Simulation summary

Formula, Theory, Remark, Result, measured
In0.8125Ga0.1875As/AlAs0.375Sb0.625 heterojunction grown on InAs(001), HSE06 + SOC, -, conduction-band edge of the second layer above that of the first layer 1.11 eV; valence-band edge of the first layer above that of the second layer -0.0122 eV; calculated band gap of the first layer 0.262 eV; calculated band gap of the second layer 1.36 eV, -
AlAs/GaAs0.875P0.125 on GaAs(001), HSE06 + SOC, -, conduction-band edge of the second layer above that of the first layer -0.017 eV; valence-band edge of the first layer above that of the second layer -0.554 eV; calculated band gap of the first layer 1.971 eV; calculated band gap of the second layer 1.401 eV, -
AlSb/Al0.8125Ga0.1875Sb heterojunction grown on InAs0.875Sb0.125(001), HSE06 + SOC, -, conduction-band edge of the second layer above that of the first layer 0.001 eV; valence-band edge of the first layer above that of the second layer -0.086 eV; calculated band gap of the first layer 1.506 eV; calculated band gap of the second layer 1.422 eV, -
Si0.5Ge0.5/Si0.1875Ge0.8125 heterojunction grown on Si0.5Ge0.5(001), HSE06 + SOC, -, conduction-band edge of the second layer above that of the first layer 0.173 eV; valence-band edge of the first layer above that of the second layer -0.328 eV; calculated band gap of the first layer 0.968 eV; calculated band gap of the second layer 0.812 eV, -
PbTiO3/NaSbO3 heterojunction grown on NdGaO3(001), a dielectric-dependent hybrid + SOC, this method failed a lab check: barrier for electrons, conduction-band edge of the second layer above that of the first layer -0.908 eV, -
Zn0.375Mg0.625S0.4375Te0.5625/InAs heterojunction grown on InAs(110), HSE06 + SOC, this method failed a lab check: barrier for electrons, conduction-band edge of the second layer above that of the first layer -1.226 eV, -
Al0.25Ga0.75N/Al0.5Ga0.5N on AlN(0001), HSE06 + SOC, -, conduction-band edge of the second layer above that of the first layer 0.316 eV; calculated band gap of the first layer 3.856 eV; calculated band gap of the second layer 4.367 eV, -
β-Al0.75Ga1.25O3/β-Al0.25In0.25Ga1.5O3 heterojunction grown on β-Ga2O3(010), a dielectric-dependent hybrid + SOC, -, conduction-band edge of the second layer above that of the first layer -0.757 eV; calculated band gap of the first layer 5.781 eV; calculated band gap of the second layer 5.016 eV, -
GaAs0.5Sb0.5/In0.5Al0.5As heterojunction grown on InP(001), HSE06 + SOC, -, conduction-band edge of the second layer above that of the first layer 0.0223 eV; valence-band edge of the first layer above that of the second layer 0.666 eV; calculated band gap of the first layer 0.741 eV; calculated band gap of the second layer 1.43 eV, -
MgS0.5Se0.5/Hg0.375Zn0.0625Mg0.5625Se heterojunction grown on InP(001), HSE06 + SOC, -, conduction-band edge of the second layer above that of the first layer -1.248 eV; valence-band edge of the first layer above that of the second layer -0.879 eV; calculated band gap of the first layer 3.788 eV; calculated band gap of the second layer 1.662 eV, -
In0.25Ga0.75As0.125P0.875/In0.1875Al0.3125Ga0.5As on GaAs(001), HSE06 + SOC, -, conduction-band edge of the second layer above that of the first layer -0.0938 eV; valence-band edge of the first layer above that of the second layer -0.235 eV; calculated band gap of the first layer 1.88 eV; calculated band gap of the second layer 1.55 eV, -
GaAs/Al0.75Ga0.25As0.875P0.125 heterojunction grown on GaAs(001), HSE06 + SOC, -, conduction-band edge of the second layer above that of the first layer 0.166 eV; valence-band edge of the first layer above that of the second layer 0.483 eV; calculated band gap of the first layer 1.304 eV; calculated band gap of the second layer 1.954 eV, -
GaAs/AlAs heterojunction grown on GaP0.75Sb0.25(001), HSE06 + SOC, -, conduction-band edge of the second layer above that of the first layer -0.0542 eV; valence-band edge of the first layer above that of the second layer 0.598 eV; calculated band gap of the first layer 1.36 eV; calculated band gap of the second layer 1.90 eV, "the interface of GaAs with AlAs: conduction band offset 0.29 eV (AlAs's edge is the higher, 300 K), valence band offset 0.5 eV (in size)"
In0.4375Ga0.5625As/In0.5Ga0.5P on GaAs(001), HSE06 + SOC, -, conduction-band edge of the second layer above that of the first layer 0.529 eV; valence-band edge of the first layer above that of the second layer 0.626 eV; calculated band gap of the first layer 0.784 eV; calculated band gap of the second layer 1.94 eV, -
Hg0.375Zn0.625S/Zn0.125Mg0.875S heterojunction grown on GaAs(001), HSE06 + SOC, -, conduction-band edge of the second layer above that of the first layer 1.312 eV; valence-band edge of the first layer above that of the second layer 1.108 eV; calculated band gap of the first layer 1.832 eV; calculated band gap of the second layer 4.251 eV, -
Al0.375Ga0.625As/In0.75Al0.25P heterojunction grown on GaAs(001), HSE06 + SOC, -, conduction-band edge of the second layer above that of the first layer -0.124 eV; valence-band edge of the first layer above that of the second layer 0.314 eV; calculated band gap of the first layer 1.812 eV; calculated band gap of the second layer 2.002 eV, -
LaGaO3/PbZr0.5Ge0.5O3 heterojunction grown on PbZr0.5Ge0.5O3(001), a dielectric-dependent hybrid + SOC, this method failed a lab check: barrier for electrons, conduction-band edge of the second layer above that of the first layer -1.269 eV, -
Ge/Si0.15625Ge0.75Sn0.09375 heterojunction grown on Ge(001), HSE06 + SOC, -, conduction-band edge of the second layer above that of the first layer 0.023 eV; valence-band edge of the first layer above that of the second layer -0.052 eV; calculated band gap of the first layer 0.716 eV; calculated band gap of the second layer 0.687 eV, -
Hg0.0625Mg0.9375S/Zn0.25Mg0.75S on ZnSe(110), HSE06 + SOC, -, conduction-band edge of the second layer above that of the first layer 0.227 eV; valence-band edge of the first layer above that of the second layer -0.035 eV; calculated band gap of the first layer 3.795 eV; calculated band gap of the second layer 3.987 eV, -
MgS0.5Se0.5/GaAs on GaAs(110), HSE06 + SOC, this method failed a lab check: barrier for electrons, conduction-band edge of the second layer above that of the first layer -0.477 eV, -
K0.5Ag0.5NbO3/CaSnO3 heterojunction grown on SrTiO3(001), a dielectric-dependent hybrid + SOC, this method failed a lab check: barrier for electrons, conduction-band edge of the second layer above that of the first layer 1.37 eV, -
CaZrO3/SrZrO3 on SrZrO3(001), a dielectric-dependent hybrid + SOC, this method failed a lab check: barrier for electrons, conduction-band edge of the second layer above that of the first layer -0.154 eV, -
Cd0.8125Mg0.1875S0.0625Te0.9375/Cd0.5Mg0.5Te heterojunction grown on CdTe(001), HSE06 + SOC, -, conduction-band edge of the second layer above that of the first layer 0.392 eV; valence-band edge of the first layer above that of the second layer 0.203 eV; calculated band gap of the first layer 1.454 eV; calculated band gap of the second layer 2.049 eV, -
InAs/In0.9375Ga0.0625P heterojunction grown on InP(001), HSE06 + SOC, -, conduction-band edge of the second layer above that of the first layer 0.475 eV; valence-band edge of the first layer above that of the second layer 0.571 eV; calculated band gap of the first layer 0.319 eV; calculated band gap of the second layer 1.365 eV, -
CdS0.5625Te0.4375/Zn0.25Cd0.75Se0.75Te0.25 heterojunction grown on ZnTe(001), HSE06 + SOC, -, conduction-band edge of the second layer above that of the first layer -0.0353 eV; valence-band edge of the first layer above that of the second layer 0.0358 eV; calculated band gap of the first layer 1.29 eV; calculated band gap of the second layer 1.29 eV, -
InAs0.1875P0.75Sb0.0625/In0.4375Al0.5625P0.625Sb0.375 heterojunction grown on InP(001), HSE06 + SOC, -, conduction-band edge of the second layer above that of the first layer 0.735 eV; valence-band edge of the first layer above that of the second layer -0.135 eV; calculated band gap of the first layer 0.917 eV; calculated band gap of the second layer 1.517 eV, -
GaAs0.875P0.125/In0.25Ga0.75P heterojunction grown on GaAs(001), HSE06 + SOC, -, conduction-band edge of the second layer above that of the first layer 0.184 eV; valence-band edge of the first layer above that of the second layer 0.334 eV; calculated band gap of the first layer 1.401 eV; calculated band gap of the second layer 1.919 eV, -
Al0.1875Ga0.8125N/GaN heterojunction grown on Al0.0625Ga0.9375N(0001), HSE06 + SOC, -, conduction-band edge of the second layer above that of the first layer -0.207 eV; calculated band gap of the first layer 3.585 eV; calculated band gap of the second layer 3.231 eV, -
La0.5Y0.5ScO3/LaGaO3 heterojunction grown on LaGaO3(001), a dielectric-dependent hybrid + SOC, this method failed a lab check: barrier for electrons, conduction-band edge of the second layer above that of the first layer -0.664 eV, -
Hg0.6875Cd0.0625Mg0.25S0.875Se0.125/ZnS0.5Se0.5 heterojunction grown on GaAs(001), HSE06 + SOC, -, conduction-band edge of the second layer above that of the first layer 1.45 eV; valence-band edge of the first layer above that of the second layer 0.0123 eV; calculated band gap of the first layer 1.13 eV; calculated band gap of the second layer 2.60 eV, -
Hg0.625Zn0.375S0.125Te0.875/Cd0.875Mg0.125Se0.375Te0.625 on CdTe(001), HSE06 + SOC, -, conduction-band edge of the second layer above that of the first layer 0.425 eV; valence-band edge of the first layer above that of the second layer 0.460 eV; calculated band gap of the first layer 0.349 eV; calculated band gap of the second layer 1.23 eV, -
In0.0625Al0.9375N/Al0.8125Ga0.1875N heterojunction grown on GaN(0001), HSE06 + SOC, -, conduction-band edge of the second layer above that of the first layer 0.003 eV; calculated band gap of the first layer 4.718 eV; calculated band gap of the second layer 4.669 eV, -